{"formula": "InAlSe2", "sg": "C2/c", "xc": "HSE06 + SOC", "Seebeck coefficient α without doping (third most conductive axis, T = 300 K) [uV/K]": 202, "Seebeck coefficient α without doping (third most conductive axis, T = 600 K) [uV/K]": 146, "Seebeck coefficient α without doping (third most conductive axis, T = 900 K) [uV/K]": 121}
{"formula": "CaMoO4 (110)", "sg": "I41/amd, tetragonal", "case": "5.2 Å slab", "xc": "DFT-HSE06", "average nearest-neighbor distance [Å]": 1.842, "slab thickness between the outermost nuclei [Å]": 4.642, "shortest interatomic distance [Å]": 1.740}
{"formula": "Y3PdAl3Sn2", "sg": "P-62m, hexagonal", "xc": "DFT-r2SCAN", "K0 [GPa]": 81}
{"formula": "glassy In2O3-ZnO (42.5 mol% ZnO, balance In2O3)", "xc": "r²SCAN+rVV10", "remark": "a learned potential made the glass; this method failed its lab check; its conductivities tend to be low", "vibrational thermal conductivity at 100 K in the Allen–Feldman model [W/mK]": 0.456, "vibrational thermal conductivity at 150 K in the Allen–Feldman model [W/mK]": 0.591, "vibrational thermal conductivity at 200 K in the Allen–Feldman model [W/mK]": 0.682, "vibrational thermal conductivity at 250 K in the Allen–Feldman model [W/mK]": 0.744, "vibrational thermal conductivity at 400 K in the Allen–Feldman model [W/mK]": 0.836, "vibrational thermal conductivity at 500 K in the Allen–Feldman model [W/mK]": 0.863}
{"formula": "CuSe2O5", "sg": "Pbcn, orthorhombic", "xc": "r²SCAN+U", "Cu 3d PDOS per atom integrated over occupied states": 9.1, "normalized first moment of the occupied Cu 3d projected density of states about the VBM [eV]": -3.61, "Se 4p PDOS per atom integrated over occupied states": 2.0, "normalized first moment of the occupied Se 4p projected density of states about the VBM [eV]": -5.17, "O 2p PDOS per atom integrated over occupied states": 4.8, "normalized first moment of the occupied O 2p projected density of states about the VBM [eV]": -3.17}
{"formula": "MgCd3SeTe3", "sg": "Amm2, orthorhombic", "xc": "DFT-r2SCAN", "K0 [GPa]": 42}
{"formula": "BaSrNF", "sg": "R3m, rhombohedral", "case": "n-type conduction", "xc": "r²SCAN + SOC", "Seebeck coefficient S at T = 600 K and doping concentration 1e+18 cm⁻³ [uV/K]": -648, "Seebeck coefficient S at T = 600 K and doping concentration 1e+19 cm⁻³ [uV/K]": -451, "Seebeck coefficient S at T = 600 K and doping concentration 1e+20 cm⁻³ [uV/K]": -264, "Seebeck coefficient S at T = 600 K and doping concentration 1e+21 cm⁻³ [uV/K]": -108}
{"formula": "CuTaO3", "sg": "Pnma, orthorhombic", "xc": "r²SCAN + SOC", "remark": "The undoped crystal's own electrons and holes change the coefficient by 10 μV/K or more up to 10¹⁸ per cm³ at 600 K and up to 10²⁰ at 900 K, and the second set's often at heavier doping and lower temperature too. Those values, of which some even have their sign reversed, hang on the gap, and on giving electrons and holes the same relaxation time. r2SCAN usually makes a gap too narrow. HSE06 gives these bands a gap of 2.03 eV; The holes are so heavy that they may hop rather than move in bands, which the calculation assumes", "undoped electrical conductivity over relaxation time along the a axis at 600 K [×10¹⁸ per Ω m s]": 0.0076, "undoped electrical conductivity over relaxation time along the a axis at 900 K [×10¹⁸ per Ω m s]": 0.24, "conductivity-to-relaxation-time ratio (undoped, b direction, 600 K) [×10¹⁸ per Ω m s]": 0.0053, "conductivity-to-relaxation-time ratio (undoped, b direction, 900 K) [×10¹⁸ per Ω m s]": 0.18, "undoped conductivity σ along lattice vector c divided by scattering time τ at 600 K [×10¹⁸ per Ω m s]": 0.0056, "undoped conductivity σ along lattice vector c divided by scattering time τ at 900 K [×10¹⁸ per Ω m s]": 0.17}
{"formula": "NaPdF4", "sg": "P21/c", "xc": "DFT-r2SCAN", "antiferromagnetic-to-paramagnetic transition temperature [K]": 54, "magnetic ordering temperature in the mean-field approximation [K]": 138, "TCW [K]": -147, "width of the magnon spectrum [meV]": 74, "highest magnon speed [km/s]": 31}
{"formula": "PbTiO3", "sg": "C2/c, monoclinic", "case": "Ni atom occupying a Ti lattice site, Wyckoff position 4e (0, 0.7, 0.25), at the chemical potential limit most favorable to the defect", "xc": "r²SCAN with HSE06 band edges", "remark": "further charges may be stable", "formation energy at the VBM for charge state -2 [eV]": 4.42, "formation energy at the VBM for charge state -3 [eV]": 8.11, "formation energy at the VBM for charge state -4 [eV]": 11.39}
{"formula": "Ti2PtCuGa2", "sg": "P-6m2", "xc": "DFT-r2SCAN", "TCW [K]": 244}
{"formula": "Sc4As2PS", "sg": "P2/m, monoclinic", "xc": "DFT-r2SCAN", "ħω_max [meV]": 41}